LDA run on Sn2HgS3 [I4/mmm] finished: volume of the conventional unit cell (Z = 2) = 260.8 Å³